Computed values

When trigonal In₂PSb (space group No. 156) is calculated with GGA-PBE, the volume of the conventional unit cell is 125.2 Å³ and the number of formula units Z is 1.

When rhombohedral Ca₃Y₂Te₆ (space group No. 166) is calculated with r²SCAN, the unit cell volume (hexagonal axes) is 1124 Å³ and the number of formula units Z is 3.